Computed values

Q: What does r2SCAN meta-GGA give for monoclinic MgSnAsP (Cc) (remark: signs depend on the cell's orientation)?
A: The second-harmonic coefficient (d32) is 76.1 pm/V, the second-harmonic coefficient (d31) is -74.5 pm/V, the second-harmonic coefficient (d11) is 12.3 pm/V, the second-harmonic coefficient (d12) is -5.42 pm/V, the second-harmonic coefficient (d13) is -4.71 pm/V and the second-harmonic coefficient (d33) is 1.54 pm/V.